compound  symmetry  functional  result
C2H2AgClN2S2  No. 19  r²SCAN+rVV10  elastic constant (C11) 22.0 GPa; elastic constant (C12) 7.0 GPa; elastic constant (C13) 18.8 GPa; elastic constant (C22) 72.4 GPa; elastic constant (C23) 15.4 GPa; elastic constant (C33) 33.6 GPa
LaBi3V4O16  No. 21  r²SCAN  elastic constant (C11) 285 GPa; elastic constant (C12) 86.4 GPa; elastic constant (C13) 86.8 GPa; elastic constant (C22) 131 GPa; elastic constant (C23) 114 GPa; elastic constant (C33) 132 GPa
CaLaIr4Si4  P4/mmm  r²SCAN  elastic constant (C11) 313 GPa; elastic constant (C12) 123 GPa; elastic constant (C13) 84.8 GPa; elastic constant (C33) 210 GPa; elastic constant (C44) 102 GPa; elastic constant (C66) 144 GPa
Hf2Ru3Sb2  No. 160  r²SCAN  elastic constant (C11) 322 GPa; elastic constant (C12) 126 GPa; elastic constant (C13) 124 GPa; elastic constant (C33) 300 GPa; elastic constant (C44) 91.7 GPa; elastic constant (C14) 4.5 GPa
Pb2AuI7  No. 2  r²SCAN+rVV10  elastic constant (C24) -0.1 GPa; elastic constant (C25) -3.0 GPa; elastic constant (C26) 0.1 GPa; elastic constant (C34) 1.9 GPa; elastic constant (C35) -2.8 GPa; elastic constant (C36) 0.2 GPa
La6Pt13Al4  No. 229  r²SCAN  elastic constant (C11) 172 GPa; elastic constant (C12) 120 GPa; elastic constant (C44) 59.4 GPa
PdC10N2H10Cl2  No. 2  r²SCAN+rVV10  elastic constant (C11) 20.5 GPa; elastic constant (C12) 13.8 GPa; elastic constant (C13) 11.0 GPa; elastic constant (C22) 19.4 GPa; elastic constant (C23) 8.0 GPa; elastic constant (C33) 24.6 GPa
MoCo5  No. 189  r²SCAN  elastic constant (C11) 379 GPa; elastic constant (C12) 213 GPa; elastic constant (C13) 121 GPa; elastic constant (C33) 350 GPa; elastic constant (C44) 86.4 GPa